Calculated properties

At the r2SCAN with HSE06 band edges level, substitutional Be on the B site in rhombohedral BiSc(BO₃)₂ in R3̄, no. 148 shows a no. of unpaired e⁻ (charge +2) of 1 and a no. of unpaired e⁻ (charge -1) of 0.00.
At the r2SCAN with HSE06 band edges level, Si on V's site in AlVO4 in C2/m (remark: further charges may be stable) shows a no. of unpaired e⁻ (charge 0) of 1 and a no. of unpaired e⁻ (charge -1) of 0.00.
At the r2SCAN with HSE06 band edges level, Si vacancy in Ag2MgSiS4 in I-4 (remark: further charges may be stable) shows a no. of unpaired e⁻ (charge +2) of 0.00, a no. of unpaired e⁻ (charge +1) of 1, a no. of unpaired e⁻ (charge 0) of 0.00, a no. of unpaired e⁻ (charge -2) of 0.00, a no. of unpaired e⁻ (charge -3) of 1 and a no. of unpaired e⁻ (charge -4) of 0.00.
At the r2SCAN with HSE06 band edges level, a F interstitial in monoclinic ZrF₄ in P2₁/c, no. 14 shows a no. of unpaired e⁻ (charge +1) of 0.00, a no. of unpaired e⁻ (charge 0) of 1 and a no. of unpaired e⁻ (charge -1) of 0.00.
According to r2SCAN with HSE06 band edges, Cu on In's site in Cu3In2GaSe6 in C2 (site 2a at 0 0.5 0) (remark: further charges may be stable) has a no. of unpaired e⁻ (charge 0) of 2 and a no. of unpaired e⁻ (charge -2) of 0.00.
According to r2SCAN with HSE06 band edges, the N vacancy in tetragonal ZnGa₂GeN₄ in I4̄2m, no. 121 has a no. of unpaired e⁻ (charge +3) of 0.00, a no. of unpaired e⁻ (charge +2) of 1, a no. of unpaired e⁻ (charge +1) of 0.00, a no. of unpaired e⁻ (charge 0) of 1 and a no. of unpaired e⁻ (charge -1) of 0.00.
At the r2SCAN with HSE06 band edges level, substitutional Ir in Si shows a no. of unpaired e⁻ (charge +1) of 0.00, a no. of unpaired e⁻ (charge 0) of 1 and a no. of unpaired e⁻ (charge -1) of 0.00.
According to r2SCAN+rVV10 with HSE06 band edges, the Se vacancy in orthorhombic Ge₂SeS in Pmc2₁, no. 26 has a no. of unpaired e⁻ (charge +2) of 0.00, a no. of unpaired e⁻ (charge +1) of 1 and a no. of unpaired e⁻ (charge 0) of 0.00.
According to r2SCAN with HSE06 band edges, substitutional B on the C site in 15R-SiC (site at 0 0 0.05, multiplicity 3, Wyckoff letter a) (remark: further charges may be stable) has a no. of unpaired e⁻ (charge 0) of 1 and a no. of unpaired e⁻ (charge -1) of 0.00.
According to r2SCAN with HSE06 band edges, interstitial Al in GaAl4P5 in Imm2 (remark: further charges may be stable) has a no. of unpaired e⁻ (charge +3) of 0.00, a no. of unpaired e⁻ (charge +2) of 1 and a no. of unpaired e⁻ (charge +1) of 0.00.
At the r2SCAN with HSE06 band edges level, O vacancy in ZrSi2O6 in C2/c (site 8f at 0.14 0.5 0.96) (remark: further charges may be stable) shows a no. of unpaired e⁻ (charge +2) of 0.00, a no. of unpaired e⁻ (charge 0) of 0.00 and a no. of unpaired e⁻ (charge -1) of 1.
At the r2SCAN with HSE06 band edges level, Te on Li's site in LiVO2(TeO3) in P212121 shows a no. of unpaired e⁻ (charge +5) of 0.00, a no. of unpaired e⁻ (charge +3) of 0.00, a no. of unpaired e⁻ (charge +2) of 1, a no. of unpaired e⁻ (charge +1) of 0.00, a no. of unpaired e⁻ (charge 0) of 1 and a no. of unpaired e⁻ (charge -1) of 0.00.